According to r²SCAN, cubic perovskite CsSnF₃ has a unit-cell volume of 106.4 Å³, a number of atoms in the cell of 5 and a volume per atom of 21.28 Å³. According to r²SCAN, Au2 Ni1 Pt8 (space group C2/m) has a unit-cell volume (22 atoms) of 338.4 Å³. According to PBE+D3(BJ), Cl2 Cu1 F2 Sb1 (space group Pmn2₁) has a unit-cell volume (12 atoms) of 219.4 Å³. According to r2SCANh, Ag3CuZnBeSi2Se7S (space group P1) has a unit-cell volume (Z = 1) of 352.3 Å³. At the PBEsol level, Al2 Co8 Ta1 W1 (space group P3m1) shows a unit-cell volume of 140.1 Å³ and a number of atoms in the cell of 12. At the r²SCAN level, Fe2 Lu3 Si3 (space group Cmcm) shows a unit-cell volume of 557.8 Å³, a number of formula units Z of 4 and a volume per atom of 17.43 Å³. According to HISS, WC-type ZrTe has a unit-cell volume (2 atoms) of 47.29 Å³. At the HSE06 level, Er3 Pr1 S6 (space group P2₁/m) shows a unit-cell volume of 464.8 Å³ and a number of atoms in the cell of 20.